DFT results

At the DFT-r2SCAN level, SnPt2Y(10-11) [P63/mmc] shows a γ_surf of 1.41 J/m^2.
At the DFT-r2SCAN level, Al2ZnAu7(105) [I4/mmm] shows a γ_surf of 0.85 J/m^2.
According to DFT-r2SCAN, AlCdCuS3(11-2) [Cm] has a γ_surf of 0.57 J/m^2.
According to DFT-r2SCAN, tetragonal dimagnesium titanate(001) (top layer a half-occupied layer of Mg, then O) has a γ_surf of 1.26 J/m^2.
According to DFT-PBEsol, the (001) surface of WTi3O8 [Immm] (10.0 Å film) (remark: doubtful) has a γ_surf of 0.61 J/m^2.
At the r2SCAN+D4 level, the (010) surface of (C16H17ONTe)(C16H17O2N) [P1] shows a γ_surf of 0.08 J/m^2.
At the MS-B86bl level, Pt2SrGe(10-10) [P63/mmc] (thickness t = 11.3 Å) (remark: doubtful: it includes the strain energy of another functional's geometry) shows a γ_surf of 1.33 J/m^2.
According to DFT-r2SCAN, the (11-1) surface of RaTi2O5 [C2] (remark: perhaps lowered by a distortion) has a γ_surf of 0.92 J/m^2.
At the DFT-r2SCAN level, the (110) surface of UNi8 [I4/mmm] (no spin) shows a γ_surf of 2.23 J/m^2.
At the DFT-PBEsol level, FeNb2(100) [I4/mcm] (thickness t = 6.0 Å) shows a γ_surf of 2.84 J/m^2.
According to DFT-r2SCAN, melilite-type dibarium magnesium disilicate(001) (top layer 2 Ba, then 2 O) has a γ_surf of 0.98 J/m^2.
According to DFT-r2SCAN, the (001) surface of GaAl3P2S3 [P21] has a γ_surf of 0.65 J/m^2.
At the SevenNet-0 (machine-learned potential) level, Rb3O4F(100) [I4/mmm] (thickness t = 6.1 Å) shows a γ_surf of 0.28 J/m^2.
According to optPBE-vdW, the (11-20) surface of Ba2Pd6GeAs [R-3m] (13.3 Å film) (remark: doubtful: it includes the strain energy of another functional's geometry) has a γ_surf of 0.88 J/m^2.
According to DFT-r2SCAN, RuZr5Sb3(10-10) [P63/mcm] has a γ_surf of 0.91 J/m^2.
According to DFT-r2SCAN, IrThSb3(101) [Pbcm] has a γ_surf of 0.88 J/m^2.
According to r2SCAN+rVV10, the (0001) surface of As2Te2S [R-3m] has a γ_surf of 0.17 J/m^2.
At the DFT-r2SCAN level, the (102) surface of Zr5Cd3 [P4/mmm] shows a γ_surf of 1.64 J/m^2.
At the r2SCAN+rVV10 level, SnCu5Th(103) [Pnma] shows a γ_surf of 1.74 J/m^2.
According to DFT-r2SCAN, the (111) surface of Fe5AlSi4 [P4/mmm] (no spin) has a γ_surf of 2.53 J/m^2.
At the DFT-r2SCAN level, the (10-17) surface of LiO2 [R-3m] shows a γ_surf of 0.47 J/m^2.
According to r2SCAN+rVV10, Bi2AlGa(100) [I-42d] has a γ_surf of 0.67 J/m^2.
According to DFT-r2SCAN, the (210) surface of MnP-type PtGe [Pnma] has a γ_surf of 1.07 J/m^2.
At the DFT-r2SCAN level, lithium calcium germanate(101) [I-42m] shows a γ_surf of 1.12 J/m^2.
According to DFT-r2SCAN, the (111) surface of Cu2BeGeS4 [I-42m] (remark: may be polar) has a γ_surf of 0.56 J/m^2.
At the DFT-r2SCAN level, the (10-14) surface of BeB12N2 [R-3m] (remark: may be polar) shows a γ_surf of 3.35 J/m^2.
According to r2SCAN+rVV10, Bi4PtRh3SrK(001) [P4/nmm] has a γ_surf of 0.42 J/m^2.
According to r2SCAN+U, CrSbP2O8(010) [P21/m] (top layer 2 O, then CrSbP2O4) has a γ_surf of 0.52 J/m^2.
At the r2SCAN+rVV10 level, the (211) surface of In4Te [I4/m] (remark: perhaps lowered by a distortion) shows a γ_surf of 0.32 J/m^2.
According to DFT-r2SCAN, Ir2Ti2La(103) [I4/mmm] has a γ_surf of 1.66 J/m^2.
According to HSEsol, Ba4TeI4(010) [C2/m] (thickness t = 9.7 Å) (remark: doubtful: it includes the strain energy of another functional's geometry) has a γ_surf of 0.37 J/m^2.
At the DFT-r2SCAN level, Cd6Si2As5Cl5(001) [C2] shows a γ_surf of 0.24 J/m^2.